DFT results

Calculations on CuAu-I-type Ga2SbAs with DFT-PBE yield a volume of the conventional unit cell of 107.3 Å³ and a number of formula units Z of 1.
With DFT-r2SCAN, we obtain for Pd2LaSrSb2 [P-3m1] a volume of the conventional unit cell (6 atoms) of 159.0 Å³.
With DFT-PBEsol, we obtain for NiAs-type magnesium telluride a volume of the conventional unit cell (4 atoms) of 103.1 Å³.
With DFT-r2SCAN, we obtain for Mn4TaS8 [P1] a volume of the conventional unit cell (Z = 1) of 258.7 Å³.
With DFT-PBEsol, we obtain for Ni3Pt4W2 [C2/m] a volume of the conventional unit cell of 243.5 Å³ and a number of atoms in the cell of 18.
Calculations on As6O13 [P2_1/m] with DFT-r2SCAN yield a volume of the conventional unit cell of 431.7 Å³ and a number of atoms in the cell of 38.
With r2SCAN+rVV10, we obtain for SnCs2S4 [C2/m] a volume of the conventional unit cell of 942.8 Å³, a number of formula units Z of 4 and a volume per atom of 33.67 Å³.
With DFT-r2SCAN, we obtain for magnesium pyroarsenate [C2] a volume of the conventional unit cell (22 atoms) of 259.8 Å³.
Calculations on PdAg3H [P4/mmm] with DFT-r2SCAN yield a volume of the conventional unit cell (Z = 1) of 70.25 Å³ and a volume per atom of 14.05 Å³.
With PW91, we obtain for AlGa2As3 [P3m1] a volume of the conventional unit cell (6 atoms) of 142.6 Å³.
Calculations on Cu3LaO6 [P-3m1] with DFT-r2SCAN yield a volume of the conventional unit cell of 255.0 Å³, a number of formula units Z of 2 and a volume per atom of 12.75 Å³.
With DFT-PBEsol, we obtain for W2Ti [Fmmm] a volume of the conventional unit cell of 187.9 Å³ and a number of formula units Z of 4.
Calculations on Ni5Mo7O26 [P2] with r2SCAN+U+rVV10 yield a volume of the conventional unit cell of 448.0 Å³ and a number of formula units Z of 1.
Calculations on cesium hexafluoroiridate(IV) [P-3m1] with DFT-r2SCAN yield a volume of the conventional unit cell (9 atoms) of 168.2 Å³.
With DFT-PBEsol, we obtain for GaIn2ZnPt4 [Fmm2] a volume of the conventional unit cell (Z = 4) of 506.5 Å³.
With DFT-PBEsol, we obtain for ordered Ta0.5Nb0.5As2 [Cm] a volume of the conventional unit cell (12 atoms) of 212.1 Å³.
With DFT-r2SCAN, we obtain for AlHf2Si3 [Amm2] a volume of the conventional unit cell of 198.0 Å³ and a number of atoms in the cell of 12.
Calculations on WAl6La4Sr4SiO24 [R3] with DFT-r2SCAN yield a volume of the conventional unit cell (hexagonal axes) of 1318 Å³, a number of atoms in the cell of 120 and a volume per atom of 10.98 Å³.
Calculations on NbTaN2 [Imm2] with DFT-PBE yield a volume of the conventional unit cell of 87.49 Å³ and a number of formula units Z of 2.
With DFT-r2SCAN, we obtain for Sr3LaWN5 [P-1] a volume of the conventional unit cell (20 atoms) of 355.2 Å³ and a volume per atom of 17.76 Å³.
With DFT-PBEsol, we obtain for MgLaPd [P-62m] a volume of the conventional unit cell of 208.2 Å³ and a number of atoms in the cell of 9.
With revPBE, we obtain for B2 nickel monoaluminide a volume of the conventional unit cell (2 atoms) of 24.68 Å³ and a volume per atom of 12.34 Å³.
Calculations on Pt2FeB [Pnma] with DFT-PBEsol yield a volume of the conventional unit cell of 193.6 Å³, a number of formula units Z of 4 and a volume per atom of 12.10 Å³.
With DFT-r2SCAN, we obtain for Mo3V2Hf [Cmmm] a volume of the conventional unit cell (Z = 2) of 187.2 Å³.
Calculations on Mo3ReSi8 [Pm] with DFT-r2SCAN yield a volume of the conventional unit cell (12 atoms) of 167.6 Å³.
With DFT-PBE, we obtain for VCrLiCl6 [P-31c] a volume of the conventional unit cell of 358.9 Å³ and a number of atoms in the cell of 18.
With MACE-MPA-0 (machine-learned potential), we obtain for Mg3Ir4Si [Fmmm] a volume of the conventional unit cell of 458.7 Å³ and a number of atoms in the cell of 32.
Calculations on Al3AuTh2 [P6/mmm] with DFT-r2SCAN yield a volume of the conventional unit cell (12 atoms) of 281.6 Å³.
With DFT-PBE, we obtain for hexagonal close-packed aluminum a volume of the conventional unit cell (2 atoms) of 33.15 Å³ and a volume per atom of 16.58 Å³.
Calculations on In2TlCsCl4 [P2/m] with PET-OMat-S (machine-learned potential) yield a volume of the conventional unit cell (Z = 1) of 292.7 Å³.
With DFT-r2SCAN, we obtain for BaSr2SnO [P4/mmm] a volume of the conventional unit cell of 146.2 Å³ and a number of atoms in the cell of 5.
Calculations on Pt5Y [F-43m] with r2SCAN+SOC yield a volume of the conventional unit cell (24 atoms) of 416.5 Å³.